When orthorhombic ScZr₂Co (Pnma, orthorhombic) is calculated with PBEsol, the volume of the unit cell is 311.2 Å³ and the number of atoms in the cell is 16.
We ran HSE06 on tetragonal SrNi₂SiGe (I4mm, tetragonal) and found that its unit cell volume is 173.6 Å³, its number of formula units Z is 2 and its volume per atom is 17.36 Å³.
We ran GFN1-xTB (tight binding) on SiSn (P-6m2) and found that its unit-cell volume is 109.1 Å³ and its number of formula units Z is 2.
We ran PBEsol on PbHfSiO5 (C2/c) and found that its volume of the unit cell is 432.4 Å³ and its number of atoms in the cell is 32.
When trigonal InGaAlAs₃ (P3m1, trigonal) is calculated with PET-OMat-S (machine-learned potential), the unit cell volume is 153.6 Å³ and the number of atoms in the cell is 6.
We ran PBE on monoclinic TaNbVSi₆ (P2, monoclinic) and found that its unit-cell volume (9 atoms) is 127.1 Å³ and its volume per atom is 14.12 Å³.
We ran LDA on TiSi (Cmmm) and found that its unit-cell volume is 55.07 Å³ and its number of formula units Z is 2.
We ran PBEsol on orthorhombic Ta₃Ge₄Si₂ (C222, orthorhombic) and found that its volume of the conventional unit cell (18 atoms) is 276.3 Å³.